Simulation summary

Ba2RhSbN in P4/mmm by r2SCAN+rVV10 → field gradient Vzz (Sb) 40.5 ×10²¹ V/m², field gradient's asymmetry (Sb) 0.00, quadrupole coupling size (Sb) 532 MHz, highest NQR line (Sb) 160 MHz, field gradient Vzz (N) -6.39 ×10²¹ V/m², field gradient's asymmetry (N) 0.00
monoclinic thulium tantalate in P2/c, (001) face, outermost layer half a layer of O, subsurface half a layer of O and O, from the bulk band edges by HSE06 (remark: 4f levels left out) → surface ionization energy 8.8 eV
triclinic lithium diphosphate in P-1, at T = 300 K by r²SCAN → frequency below which heat is carried in 100 nm grains (50%) 74 cm-1, frequency below which heat is carried in 100 nm grains (90%) 180 cm-1
tetragonal Sr2Cu3Ga5 in P-4m2 by r²SCAN → mean Bader charge (Sr) 1.37 e, mean Bader charge (Cu) -0.41 e, mean Bader charge (Ga) -0.30 e
rhombohedral K4HgP2 in R-3m by r2SCAN+rVV10 → rms displacement along one axis at 298 K (K) 0.171 Å, rms displacement along one axis at 298 K (Hg) 0.140 Å, rms displacement along one axis at 298 K (P) 0.144 Å
Mg2RhZn in Pm by r²SCAN → states at the Fermi level per eV per atom of its element (Rh 4d) 0.37, states at the Fermi level per eV per atom of its element (Zn 3d) 0.005
tetragonal Ga2GeS in I-42d, at T = 300 K by r²SCAN → median free path (heat carriers) 110 nm, median speed (heat carriers) 2.5 km/s, median lifetime (heat carriers) 41 ps
X2-YSO in C2/c by r²SCAN → elastic constant (C11) 214 GPa, elastic constant (C12) 61.7 GPa, elastic constant (C13) 79.0 GPa, elastic constant (C22) 179 GPa, elastic constant (C23) 19.7 GPa, elastic constant (C33) 194 GPa
Cs3Tl3CrBr8 in C2/m by r2SCAN+U+rVV10 → site moments (Cr) 3.62 μB
trigonal LiCaBiF6 in P-31c by r²SCAN → mean Bader charge (Li) 0.92 e, mean Bader charge (Ca) 1.68 e, mean Bader charge (Bi) 2.27 e, mean Bader charge (F) -0.81 e
GdB2 in P6/mmm by r²SCAN → bulk modulus 150 GPa
trigonal Ti3VGe2C2 in P3m1 by r²SCAN → states at the Fermi level 0.44 per eV per atom
cubic TaZrWMo in F-43m by PET-OMAD-S (machine-learned potential) (remark: without LO-TO splitting) → highest zone-center phonon 215 cm-1
tetragonal RuAl2 in I4/mmm, hole carriers by HSE06 + spin-orbit coupling → highest power factor over relaxation time (300 K) 14 ×10¹⁰ W/(m K² s), highest power factor over relaxation time (600 K) 51 ×10¹⁰ W/(m K² s), highest power factor over relaxation time (900 K) 97 ×10¹⁰ W/(m K² s)
interface between nickel monosilicide and InAlAs2(110) by r²SCAN → interface energy 1.10 J/m²
tetragonal TiTa4Nb4 in I4/mmm, (110) face by r²SCAN → work function 4.7 eV